{"formula": "nadorite (PbSbO2Cl)", "xc": "DFT-r2SCAN", "remark": "without LO-TO splitting", "highest zone-center phonon frequency [cm-1]": 579}
{"formula": "boron oxide", "sg": "P3121, No. 152", "experiment": "B2O3 (amorphous): density = 1.84 g/cm³ (glass, relative density); B2O3 (phase not stated): cohesive energy = 3145.7 kJ/mol (298 K, standard enthalpy of atomisation)", "xc": "r²SCAN+rVV10", "density [g/cm³]": 1.24, "energy above competing phases [meV/atom]": 76, "cohesive energy [eV/atom]": 6.74}
{"formula": "ScAuSi", "sg": "P-6m2, No. 187", "xc": "DFT-r2SCAN", "density [g/cm³]": 8.46, "cohesive energy [eV/atom]": 4.84, "states at Fermi level [per eV per atom]": 0.12}
{"formula": "SrZrN2", "sg": "R-3m, No. 166", "xc": "r²SCAN, averaged at 300 K", "mean hole mass [mₑ]": 0.54}